formula	system	method	remark	result
melt-quenched amorphous In40O60	F interstitial, mean over sites, Fermi level at the valence band's top, against F2 molecules	DFT-HSE06	this method failed its lab check; a learned potential made the glass	ΔEf (charge state 0) -0.81 eV; ΔEf (charge state -1) 0.23 eV
melt-quenched amorphous Al25Hf12.5O62.5	Co on the Hf site, mean over sites, Fermi level at the valence band's top, against fcc Co and hcp Hf	DFT-r2SCAN	the same calculation in HSE06 failed its lab check; a learned potential made the glass	ΔEf (charge state +1) 9.16 eV; ΔEf (charge state 0) 9.53 eV; ΔEf (charge state -1) 10.22 eV; ΔEf (charge state -2) 12.23 eV; ΔEf (charge state -3) 16.65 eV
melt-quenched amorphous Y40O60	Al on the Y site, mean over sites, Fermi level at the valence band's top, against fcc Al and hcp Y	DFT-r2SCAN	the same calculation in HSE06 failed its lab check; a learned potential made the glass	ΔEf (charge state +1) 1.36 eV; ΔEf (charge state 0) 1.56 eV; ΔEf (charge state -1) 5.54 eV
melt-quenched amorphous La18.18Si18.18O63.64	Cl interstitial, mean over sites, Fermi level at the valence band's top, against Cl2 molecules	DFT-r2SCAN	the same calculation in HSE06 failed its lab check; a learned potential made the glass	ΔEf (charge state +1) -0.13 eV; ΔEf (charge state 0) 0.74 eV; ΔEf (charge state -1) 1.09 eV